## Cu2Te2O5Cl2 [P-4], (100) surface, ending in half a plane of O over Cl, from the bulk band edges
HSE06 hybrid DFT results
surface ionization potential (IP): 8.17 eV

## ZrTe₃(001) on top of TiPtGe(100)
r2SCAN+rVV10 with HSE06 band edges results
remark: this method failed a lab check: a barrier's change between two metals on one substrate
Schottky barrier to the conduction band: 1.00 eV
Schottky barrier to the valence band: 0.504 eV